Sr-Ni-Sn compound SrNiSn₂ (space group Cmcm), (110) facet by r2SCAN => ΔE_H* (r2SCAN) -0.273 eV, ΔE_CO* (r2SCAN) -1.36 eV, r²SCAN adsorption energy difference ΔE_H − ΔE_CO 1.08 eV
Nb-Au compound NbAu (space group Cmme), (001) facet by r2SCAN => ΔE_H* (r2SCAN) 0.04 eV, ΔE_N* (r2SCAN) 2.55 eV, E_ads(H) − E_ads(N) (r2SCAN) -2.505 eV